{"formula": "BeZnGe₂N₄", "sg": "I4̄", "case": "Al atom occupying a Be lattice site", "xc": "DD-RSH-CAM", "(+/0) level relative to the valence band maximum [eV]": 4.32, "(+/0) level's depth below the conduction band minimum [eV]": 0.04}
{"formula": "Li₄SeO₅", "sg": "C2/c", "case": "F atom occupying an O lattice site, site 8f at 0.18 0.33 0.66", "xc": "r2SCAN with HSE06 band edges", "ZPL energy for hole capture by the 0 charge state [eV]": 2.98, "lattice reorganization energy λ (h⁺ capture, initial q = 0) [eV]": 1.82, "average phonon energy for hole capture in charge state 0 [meV]": 65, "lower bound to the Huang-Rhys S factor for hole capture at a centre in charge state 0": 28.2, "crossing-point barrier for nonradiative multiphonon hole capture by the center in charge state 0 [eV]": 0.18, "luminescence band maximum for radiative capture of a hole by the defect with charge 0 [eV]": 1.15}
{"formula": "Ti5NbIr6", "sg": "Immm", "xc": "r2SCAN+rVV10", "formation enthalpy [eV atom⁻¹]": -0.92}
{"formula": "NiSrF₆ (112̄0)", "sg": "R3̄m", "case": "10.7 Å film", "xc": "HSE", "specific surface energy [J/m²]": 0.19}
{"formula": "SiSb₂", "sg": "Pbam", "xc": "r2SCAN+rVV10", "area-normalized exfoliation energy [meV/Å²]": 21.7, "energy of exfoliation [meV atom⁻¹]": 80, "depth of the monolayer valence band maximum below the vacuum level [eV]": 5.01}
{"formula": "Sn₂Au₂Sr", "sg": "P2₁/m", "xc": "r²SCAN", "interband part of Im ε(ω) at a photon energy of 3 eV": 13, "interband part of Im ε(ω) at a photon energy of 5 eV": 5.3}
{"formula": "amorphous Ti54Ni46", "xc": "r²SCAN", "remark": "a learned potential made the glass; some cells are partly ordered", "harmonic cV at 100 K [kJ/(kg K)]": 0.271, "harmonic cV at 150 K [kJ/(kg K)]": 0.359, "harmonic cV at 200 K [kJ/(kg K)]": 0.402, "harmonic cV at 250 K [kJ/(kg K)]": 0.425, "harmonic cV at room temperature [kJ/(kg K)]": 0.438, "harmonic cV at 400 K [kJ/(kg K)]": 0.452}
{"formula": "ULi₂NaS₄", "sg": "I4̄m2", "xc": "r2SCAN shifted to the HSE06 gap", "static refractive index n(0)": 2.43, "high-frequency dielectric constant": 5.89, "index of refraction n for 589 nm light": 2.67, "optical anisotropy Δn in the long-wavelength limit": 0.130, "birefringence Δn at 589 nm": 0.111, "E_onset (direct absorption, α = 1/μm) [eV]": 2.53}
{"formula": "Mn₃Cr₃B₄", "sg": "Amm2", "xc": "r²SCAN", "elastic stiffness constant C44 [GPa]": 194, "elastic stiffness constant C55 [GPa]": 223, "elastic stiffness constant C66 [GPa]": 241}
{"formula": "BiZn₄Au₅", "sg": "P4/mmm", "xc": "r²SCAN", "reflectance (λ = 450 nm) [%]": 77, "reflectance (λ = 550 nm) [%]": 76, "reflectance (λ = 633 nm) [%]": 76, "reflectance (λ = 650 nm) [%]": 75}
{"formula": "Ru₂TaSc", "sg": "Pmma", "xc": "r²SCAN", "interband part of Im ε(ω) at a photon energy of 3 eV": 21, "interband part of Im ε(ω) at a photon energy of 5 eV": 16}
{"formula": "Hf₂N₂S", "sg": "Immm", "case": "N interstitial, in the growth that favours it most", "xc": "r2SCAN with HSE06 band edges", "defect formation energy E^f for a mid-gap Fermi level [eV]": 3.00}
{"formula": "BiGeSbO₆", "sg": "P312", "xc": "r²SCAN", "volume per atom [Å3/atom]": 12.8}
{"formula": "pyrite-type NiAs2", "sg": "Pa-3", "case": "holes", "xc": "r2SCAN + SOC", "remark": "The undoped crystal's own electrons and holes change the coefficient by 10 μV/K or more up to 10²¹ per cm³ at 300 K, up to 10²¹ at 600 K and up to 10²¹ at 900 K, and the second set's often at heavier doping and lower temperature too. Those values hang on the overlap, and on giving electrons and holes the same relaxation time. r2SCAN can close a real gap. HSE06 gives these bands no gap", "maximum power factor divided by relaxation time at room temperature [×10¹⁰ W/(m K² s)]": 13, "maximum power factor divided by relaxation time at 600 K [×10¹⁰ W/(m K² s)]": 33, "maximum power factor divided by relaxation time at 900 K [×10¹⁰ W/(m K² s)]": 42}
{"formula": "Ti3Pt", "sg": "Pm-3n", "xc": "r²SCAN", "Weiss temperature [K]": 100}
{"formula": "Bi2SiO5", "sg": "Cmc21", "xc": "r2SCAN+rVV10", "ρ [g/cm³]": 7.96, "energy above the lowest-energy combination of other phases [meV atom⁻¹]": 2, "energy of cohesion [eV atom⁻¹]": 5.04}
{"formula": "AlCuPt", "sg": "Imm2", "xc": "HSE", "density of states within about 0.2 eV of the Fermi energy [states/eV per atom]": 0.229, "average electron speed at the Fermi level [10⁵ m/s]": 11.52}
{"formula": "HgBa₂AsP", "sg": "Cmc2₁", "xc": "r2SCAN+rVV10", "electron band mass [m_e]": 0.20}
{"formula": "Ir₃ScSi₇", "sg": "R3̄c", "case": "p-type transport", "xc": "r2SCAN + SOC", "remark": "The undoped crystal's own electrons and holes change the coefficient by 10 μV/K or more up to 10²⁰ per cm³ at 300 K, up to 10²⁰ at 600 K and up to 10²⁰ at 900 K, and the second set's often at heavier doping and lower temperature too. Those values, of which some even have their sign reversed, hang on the overlap, and on giving electrons and holes the same relaxation time. HSE06 gives these bands no gap", "300 K Seebeck coefficient when doped to 1e+18 carriers per cubic centimeter [μV K⁻¹]": -41, "300 K Seebeck coefficient when doped to 1e+19 carriers per cubic centimeter [μV K⁻¹]": -39, "300 K Seebeck coefficient when doped to 1e+20 carriers per cubic centimeter [μV K⁻¹]": -7, "300 K Seebeck coefficient when doped to 1e+21 carriers per cubic centimeter [μV K⁻¹]": 18}
{"formula": "Tl2Au2P2Se6", "sg": "C2/m", "xc": "HSE", "calculated smallest direct gap [eV]": 1.69, "calculated fundamental gap including spin–orbit effects [eV]": 1.56, "calculated smallest same-k valence-to-conduction gap with SOC [eV]": 1.65}
{"formula": "HgNaCsF₆", "sg": "P312", "xc": "r²SCAN", "cesium electric field gradient (Vzz) [×10²¹ V/m²]": -7.23, "asymmetry parameter of the electric field gradient at Cs": 0.00, "unsigned quadrupole coupling constant (QCC) of Cs [MHz]": 0.599, "highest pure quadrupole resonance frequency of cesium [MHz]": 0.128, "sodium electric field gradient (Vzz) [×10²¹ V/m²]": 0.56, "asymmetry parameter of the electric field gradient at Na": 0.00}
{"formula": "NiTaB (101̄0)", "sg": "P6̄2m", "case": "no spin", "xc": "r²SCAN", "specific surface energy [J/m²]": 3.40}
{"formula": "Al₂InC", "sg": "P6₃/mmc", "case": "at 6 GPa", "xc": "r²SCAN", "cell length a [Å]": 3.079, "unit-cell parameter c [Å]": 13.66, "ρ [g/cm³]": 5.352, "average nearest-neighbour interatomic distance [Å]": 2.283, "distance from aluminum to the closest atom in its first coordination shell [Å]": 2.049, "longest Al–neighbour distance in the first coordination sphere [Å]": 2.049}
{"formula": "Cu₃PtLa₂", "sg": "Pmm2", "xc": "WC", "density of states within about 0.4 eV of the Fermi energy [states/eV per atom]": 0.628}
{"formula": "Ba2SrTeO6", "sg": "C2/m", "case": "(11-1) surface", "xc": "r2SCAN+rVV10", "remark": "from the mean of two faces 0.7 eV apart; about 1.3 eV less on a face of like energy", "depth of the valence band maximum below the vacuum level in semilocal DFT [eV]": 4.92, "semilocal electron affinity χ = E_vac − EC [eV]": 0.56}
{"formula": "Fe₂Mn", "sg": "Cmcm", "case": "+2.4% biaxial strain in the (100) plane, other dimensions held", "xc": "GGA-PBEsol", "density of states within about 0.2 eV of the Fermi energy [states/eV per atom]": 1.259, "energy difference ΔE with respect to the unstrained lattice [meV atom⁻¹]": 26.31, "avg. in-plane stress (+ = tension) [GPa]": 16.51}
{"formula": "La2RhCuAs2O2", "sg": "P-4m2", "xc": "HSE", "calculated energy gap [eV]": 0.00}
{"formula": "YIG (yttrium iron garnet)", "xc": "r2SCAN+U", "formation energy relative to the convex hull [meV atom⁻¹]": 0.0, "ρ [g/cm³]": 5.15, "experiment": "density = 5.17 g/cm³ (cubic, single crystal, 298 K)"}
{"formula": "Y₆Te₃SeS₂", "sg": "C2/m", "xc": "r2SCAN+rVV10", "selenium electric field gradient (Vzz) [×10²¹ V/m²]": -2.24, "asymmetry parameter of the electric field gradient at Se": 0.15, "sulfur electric field gradient (Vzz) [×10²¹ V/m²]": -0.59, "asymmetry parameter of the electric field gradient at S": 0.08, "unsigned quadrupole coupling constant (QCC) of S [MHz]": 0.988, "highest pure quadrupole resonance frequency of sulfur [MHz]": 0.495}
{"formula": "Cr₂Mg₃O₉", "sg": "Cmcm", "xc": "r²SCAN", "calculated energy gap [eV]": 2.82}
{"formula": "ZnBa₂N₂ (211)", "sg": "I4/mmm", "xc": "r²SCAN", "specific surface energy [J/m²]": 0.49}
{"formula": "ZrHf₇O₁₆", "sg": "P1̄", "case": "interstitial H atom, in the growth that favours it most", "xc": "r2SCAN with HSE06 band edges", "formation energy at the VBM for charge state +1 [eV]": -1.73, "formation energy at the VBM for charge state -1 [eV]": 5.93}